DFT results

When MoPd<sub>2</sub>NiGe<sub>2</sub> in P-4m2 is calculated with MACE-MPA-0 (machine-learned potential), the conventional cell volume (6 atoms) is 90.22 Å³.
We ran PET-OMat-S (machine-learned potential) on Cu<sub>2</sub>MnSnS<sub>4</sub> (copper manganese tin sulfide) in I-4 and found that its conventional cell volume is 329.2 Å³ and its number of atoms in the cell is 16.